DFT-r2SCAN gives Zr5Hg3 [P4/mmm] a C_abs/V of a small sphere in water (400–700 nm) of 15 μm²/μm³ and a C_abs/V of a small sphere in water (700–1350 nm) of 5.5 μm²/μm³. DFT-r2SCAN gives Zr3PdO [Cmcm] a C_abs/V of a small sphere in water (400–700 nm) of 16 μm²/μm³ and a C_abs/V of a small sphere in water (700–1350 nm) of 4.3 μm²/μm³. DFT-r2SCAN gives Ba4SrSn3O12 [Im-3m] a C_abs/V of a small sphere in water (400–700 nm) of 1.5 μm²/μm³ and a C_abs/V of a small sphere in water (700–1350 nm) of 7.2 μm²/μm³. DFT-r2SCAN gives HoIrGe [Pnma] a C_abs/V of a small sphere in water (400–700 nm) of 12 μm²/μm³ and a C_abs/V of a small sphere in water (700–1350 nm) of 5.4 μm²/μm³. r2SCAN+rVV10 gives YBiTe [I4/mmm] a C_abs/V of a small sphere in water (400–700 nm) of 15 μm²/μm³ and a C_abs/V of a small sphere in water (700–1350 nm) of 9.3 μm²/μm³. DFT-r2SCAN gives CaPdCu4 [P-6m2] a C_abs/V of a small sphere in water (400–700 nm) of 24 μm²/μm³ and a C_abs/V of a small sphere in water (700–1350 nm) of 4.8 μm²/μm³. DFT-r2SCAN predicts that Zr6SnBi2 [P-62m] has a C_abs/V of a small sphere in water (400–700 nm) of 16 μm²/μm³ and a C_abs/V of a small sphere in water (700–1350 nm) of 3.6 μm²/μm³. DFT-r2SCAN gives Mg4ZnIn4 [I4/mmm] a C_abs/V of a small sphere in water (400–700 nm) of 4.3 μm²/μm³ and a C_abs/V of a small sphere in water (700–1350 nm) of 1.4 μm²/μm³. DFT-r2SCAN predicts that TaRh2Au [P4/mmm] has a C_abs/V of a small sphere in water (400–700 nm) of 6.2 μm²/μm³ and a C_abs/V of a small sphere in water (700–1350 nm) of 2.3 μm²/μm³. DFT-r2SCAN gives Ag6Ga2Al [P-1] a C_abs/V of a small sphere in water (400–700 nm) of 12 μm²/μm³ and a C_abs/V of a small sphere in water (700–1350 nm) of 2.8 μm²/μm³. DFT-r2SCAN predicts that Y3Rh8Cu [R3m] has a C_abs/V of a small sphere in water (400–700 nm) of 15 μm²/μm³ and a C_abs/V of a small sphere in water (700–1350 nm) of 3.2 μm²/μm³. DFT-r2SCAN gives Pd4Ag3Au4 [Immm] a C_abs/V of a small sphere in water (400–700 nm) of 20 μm²/μm³ and a C_abs/V of a small sphere in water (700–1350 nm) of 5.8 μm²/μm³. DFT-r2SCAN predicts that Ca8PdAg2 [C2/m] has a C_abs/V of a small sphere in water (400–700 nm) of 54 μm²/μm³ and a C_abs/V of a small sphere in water (700–1350 nm) of 6.8 μm²/μm³. DFT-r2SCAN predicts that Au4In2Si [P21/m] has a C_abs/V of a small sphere in water (400–700 nm) of 14 μm²/μm³ and a C_abs/V of a small sphere in water (700–1350 nm) of 3.1 μm²/μm³. r2SCAN+rVV10 predicts that AgAuTe2S2 [P2/c] has a C_abs/V of a small sphere in water (400–700 nm) of 15 μm²/μm³ and a C_abs/V of a small sphere in water (700–1350 nm) of 4.3 μm²/μm³. DFT-r2SCAN predicts that HfPd4Zn2Sn [P4/mmm] has a C_abs/V of a small sphere in water (400–700 nm) of 17 μm²/μm³ and a C_abs/V of a small sphere in water (700–1350 nm) of 7.5 μm²/μm³.